Calculated properties

self-consistent phonons (a learned potential corrected by r²SCAN, on DFT's structure as the potential relaxed it when warm) run on orthorhombic Sc2Se3 (scandium(III) selenide) (space group Fddd, #70), temperature: 300 finished: lattice vibrational entropy at T = 300 K (SCPH, ML force field corrected to r2SCAN) = 168.0 J/(mol K), minimum T with no imaginary phonon modes (SCPH + r²SCAN-corrected MLIP) = 0.0 K
PET-OMAD-S (machine-learned potential) run on WC-type VN (space group P-6m2) finished: lowest optical-branch frequency at the BZ center (negative for an imaginary mode) = 578.1 1/cm, orientation-averaged linear thermal expansion coefficient α_L(300 K) = 5.580 ×10⁻⁶ K⁻¹, basal-plane linear expansion coefficient α_⊥ at 300 K = 4.566 ×10⁻⁶ K⁻¹, α_c at 300 K = 7.610 ×10⁻⁶ K⁻¹, Grüneisen γ(300 K) = 1.546, isobaric heat capacity C_p at T = 300 K = 33.68 J/(mol K); vs lab value: VN (Fm-3m): linear thermal expansion coefficient 8.1 10⁻⁶/K (294 to 1366 K, approximate), linear thermal expansion coefficient 8.1 10⁻⁶/K (293 to 1373 K, porosity 4.5%), heat capacity 9.08 cal/(mol K) (298.15 K, low-temperature calorimetry)